First-principles data

crystal; space group; theory; Bader volume averaged over Sr sites [Å³]; Bader volume averaged over Mn sites [Å³]; Bader volume averaged over Ru sites [Å³]; Bader volume averaged over O sites [Å³]
Sr3Mn2RuO9; No. 164; r2SCAN+U; 15.2; 6.9; 9.4; 11.8